DFT results

B2 rubidium bromide, start: r²SCAN by GW (G0W0 from r²SCAN) -> calculated energy band gap 7.12 eV [expt.: RbBr (rocksalt, Fm-3m): band gap 7.4 eV]